Pt2Se (space group P2_1/m, no. 11); r2SCAN+rVV10; cell volume per atom: 18.1 Å^3/atom
melt-quenched amorphous Hf14.5La12.2Al9.8Zr2.7O47.4N13.4; r2SCAN+rVV10 (remark: a learned potential made the glass; this method failed its lab check; its conductivities tend to be low); Allen–Feldman thermal conductivity κAF at T = 100 K: 0.379 W/m·K; Allen–Feldman thermal conductivity κAF at T = 150 K: 0.512 W/m·K; Allen–Feldman thermal conductivity κAF at T = 200 K: 0.612 W/m·K; Allen–Feldman thermal conductivity κAF at T = 250 K: 0.685 W/m·K; Allen–Feldman thermal conductivity κAF at T = 400 K: 0.802 W/m·K; Allen–Feldman thermal conductivity κAF at T = 500 K: 0.838 W/m·K
IrSi(011) covered by Rh(111); r2SCAN+rVV10; metal–substrate distance: 1.73 angstrom
Mg3IrGa3Ge2 (space group P-62m, no. 189); PBEsol; frequency of the lowest Γ-point optical mode (negative values denote imaginary frequencies): 90.03 cm⁻¹; ρph(300 K) in the ab plane: 21.26 μΩ-cm; phonon-limited resistivity along the c axis at 300 K: 15.71 μΩ-cm; λep: 0.506; average distance an electron travels between collisions at 300 K: 7.399 nm
NiIr5 (space group Pmmn, no. 59); r2SCAN; cell volume per atom: 13.7 Å^3/atom
CdSb2 (space group Pna2_1, no. 33); r2SCAN+rVV10; distance between nearest antimony atoms: 2.79 angstrom; closest Cd–Sb contact distance: 2.80 angstrom
Cs2PdI3Br (space group Amm2); r2SCAN+rVV10; closest Pd–Br contact distance: 2.50 angstrom; closest Pd–I contact distance: 2.61 angstrom; closest Cs–Br contact distance: 3.63 angstrom
Mg8Pd2Au (space group C2/m, no. 12); r2SCAN; bare plasma frequency ωpl: 6.19 eV; Fermi-surface rms average of vF: 9.05 ×10⁵ m/s; λ × ρ0: 12.3 ×10⁻¹⁶ Ω m²; minimum unscreened plasma frequency: 5.47 eV; ωp,max: 6.70 eV; resistivity × MFP along the best axis: 10.8 ×10⁻¹⁶ Ω m²
HfSeS on WS2; r2SCAN+rVV10; E_bind: 15.7 meV/Å^2; d_int: 3.36 angstrom; interface dipole potential step: 0.0175 eV
YNi2RuB (space group P4/mmm, no. 123); r2SCAN; bare plasma frequency ωpl: 2.15 eV; Fermi-surface rms average of vF: 3.65 ×10⁵ m/s; λ × ρ0: 47.5 ×10⁻¹⁶ Ω m²; minimum unscreened plasma frequency: 1.86 eV; ωp,max: 2.63 eV; resistivity × MFP along the best axis: 33.7 ×10⁻¹⁶ Ω m²
In3GaAsP3 (space group R3m, no. 160); r2SCAN; theoretical electronic band gap: 0.48 eV
KFe(CO3)2 (space group R-3, no. 148); HSE06; theoretical minimum direct energy gap: 3.67 eV
HfTe2(0001) [P-3m1]/AlAs(110) [F-43m] junction; r2SCAN+rVV10; shortest interatomic distance across the interface: 3.54 angstrom; interfacial dipole energy: 0.02 eV
CaNi2Al4 (space group Pnma, no. 62); r2SCAN; ε2^inter(3 eV): 14; ε2^inter(5 eV): 7.2
MgNiAl4 (space group Pmma, no. 51); r2SCAN; ε2^inter(3 eV): 18; ε2^inter(5 eV): 5.0
Sc4RhZnGa2 (space group R-3m, no. 166); r2SCAN; product of resistivity and electron mean free path along the least favourable axis: 18.4 ×10⁻¹⁶ Ω m²
YCuW2O8 (space group P2/c, no. 13); r2SCAN+rVV10; bulk modulus K: 108 GPa
V3Mn (space group R-3m, no. 166), double counting: fixed, bands: pbesol, kelvin: 600; PBEsol+DMFT at 600 K with a fixed double counting; percentage of magnetic-ion-derived states at the poorer edge of the DMFT gap Eg, reported as 0 if Eg is zero or set by a wide band: 0.00 %; average long-lived magnetic moment of the Mn atoms from DMFT: 0.22 μ_B
TaAgAl2 (space group P4/mmm, no. 123); r2SCAN; Vzz(Al): 3.15 ×10²¹ V/m²; electric field gradient asymmetry η at the aluminum nucleus: 0.15; magnitude of e²qQ/h at the Al site: 11.2 MHz; Al NQR frequency ν_NQR (highest line): 3.33 MHz
CmBr3·6H2O (space group P2/c, no. 13); r2SCAN+rVV10; number of electrons in occupied 1s states per H atom: 0.4; occupied H 1s band centre relative to the VBM: -6.85 eV; number of electrons in occupied 4p states per Br atom: 5.5; occupied Br 4p band centre relative to the VBM: -0.62 eV
NiAu3Sn6 (space group P2_1/c, no. 14); r2SCAN; DOS at the Fermi level: 0.39 per eV per atom
Fe5Co2 (space group I4/mmm, no. 139); r2SCAN; m(Co): 1.92 μ_B
Hf8Ti2FeSb5 (space group I422); r2SCAN; Hf 5d projected DOS at the Fermi level (states/eV per Hf atom): 0.69; Ti 3d projected DOS at the Fermi level (states/eV per Ti atom): 1.38; Fe 3d projected DOS at the Fermi level (states/eV per Fe atom): 1.05; Sb 5s projected DOS at the Fermi level (states/eV per Sb atom): 0.011; Sb 5p projected DOS at the Fermi level (states/eV per Sb atom): 0.080
fluorite-type platinum dialuminide; r2SCAN; peak center of the strongest Raman line: 298 cm⁻¹